Computed values

DFT-LDA gives Rh3Hf (R-3m, No. 166) a near-Fermi-level density of states (DOS, window half-width ≈ 0.4 eV) of 0.946 states/eV per atom.
SCAN gives Ti2SiGe (Pmc21) (1 + 1 superlattice) a near-Fermi-level density of states (DOS, window half-width ≈ 0.4 eV) of 0.384 states/eV per atom.
r2SCAN meta-GGA predicts that In2TaF8 (C2/m, No. 12) has a near-Fermi-level density of states (DOS, window half-width ≈ 0.4 eV) of 0.051 states/eV per atom.
LAK predicts that AlHf7C2N2 (Pmm2, No. 25) (+3% biaxial (001) strain at constant perpendicular cell length) has a near-Fermi-level density of states (DOS, window half-width ≈ 0.4 eV) of 0.449 states/eV per atom.